r²SCAN with HSE06 band edges gives a substitutional Co impurity at the Nd site in α-NdB$_{3}$O$_{6}$ (in the growth regime where the defect forms most readily) (remark: further charges may be stable) a defect formation energy E^f for a mid-gap Fermi level of 1.14 eV.
r²SCAN with HSE06 band edges gives interstitial H in BaSr3O4 (Cmmm) (in the growth that favours it most) a defect formation energy E^f for a mid-gap Fermi level of 0.75 eV.
r²SCAN with HSE06 band edges gives Mo on Mg's site in Sr2MgMoO6 (I4/m) (in the growth that favours it most) (remark: further charges may be stable) a defect formation energy E^f for a mid-gap Fermi level of -5.60 eV.
r²SCAN+rVV10 with HSE06 band edges predicts that a vacancy on the Se sublattice in SiSe$_{2}$ (I-42d) (in the growth regime where the defect forms most readily) has a defect formation energy E^f for a mid-gap Fermi level of 1.49 eV.
r²SCAN+rVV10 with HSE06 band edges predicts that interstitial Ba in Ba$_{2}$CaBi$_{2}$ (Cmc2$_{1}$) (in the growth regime where the defect forms most readily) (remark: further charges may be stable) has a defect formation energy E^f for a mid-gap Fermi level of 0.35 eV.
r²SCAN+rVV10 with HSE06 band edges gives a vacancy on the S sublattice in W$_{3}$MoS$_{8}$ (P-6m2) (Wyck. 2h, x/a = 1/3, y/b = 2/3, z/c = 0.44, growth limit with the lowest defect E$_{f}$) a defect formation energy E^f for a mid-gap Fermi level of 1.77 eV.
r²SCAN+rVV10 with HSE06 band edges predicts that interstitial In in chalcopyrite CuInTe$_{2}$ (in the growth regime where the defect forms most readily) has a defect formation energy E^f for a mid-gap Fermi level of 2.71 eV.
r²SCAN with HSE06 band edges gives a H interstitial defect in Ba$_{3}$Si$_{2}$B$_{6}$O$_{16}$ (P-1) (in the growth regime where the defect forms most readily) a defect formation energy E^f for a mid-gap Fermi level of 1.90 eV.
r²SCAN with HSE06 band edges predicts that a vacancy on the N sublattice in Ca$_{3}$BN$_{3}$ (P4/mmm) (1c site at fractional coordinates (0.5, 0.5, 0), growth optimized for forming this defect) (remark: further charges may be stable) has a defect formation energy E^f for a mid-gap Fermi level of -0.44 eV.
r²SCAN with HSE06 band edges predicts that a substitutional Ta impurity at the Ti site in Ba$_{2}$TiO$_{4}$ (P2$_{1}$/c) (in the growth regime where the defect forms most readily) (remark: further charges may be stable) has a defect formation energy E^f for a mid-gap Fermi level of -0.77 eV.
r²SCAN with HSE06 band edges predicts that a substitutional Sb impurity at the Sn site in Zn$_{2}$SnSiAs$_{4}$ (I-4) (in the growth regime where the defect forms most readily) has a defect formation energy E^f for a mid-gap Fermi level of 0.66 eV.
r²SCAN+rVV10 with HSE06 band edges gives a vacancy on the S sublattice in ZnIn$_{2}$Se$_{2}$S$_{2}$ (P1) (lattice site 1a (0.62 0.09 0.75), growth environment most favourable for its incorporation) a defect formation energy E^f for a mid-gap Fermi level of 1.39 eV.
r²SCAN+rVV10 with HSE06 band edges predicts that a vacancy on the S sublattice in Sn$_{2}$TeS$_{3}$ (C2/m) (Wyckoff 8j, (x, y, z) = (0.22, 0.25, 0.67), defect E$_{f}$ minimized over growth conditions) (remark: further charges may be stable) has a defect formation energy E^f for a mid-gap Fermi level of 0.67 eV.
r²SCAN with HSE06 band edges predicts that Mg on La's site in La2ZnTiO6 (P21/c) (in the growth that favours it most) has a defect formation energy E^f for a mid-gap Fermi level of 1.25 eV.
r²SCAN with HSE06 band edges predicts that a substitutional Mg impurity at the Sc site in ScAlTeO$_{6}$ (P-31c) (in the growth regime where the defect forms most readily) (remark: further charges may be stable) has a defect formation energy E^f for a mid-gap Fermi level of 0.37 eV.
r²SCAN with HSE06 band edges predicts that a Zn-on-In antisite in ZnIn$_{2}$SnP$_{4}$ (I-42m) (in the growth regime where the defect forms most readily) has a defect formation energy E^f for a mid-gap Fermi level of 0.18 eV.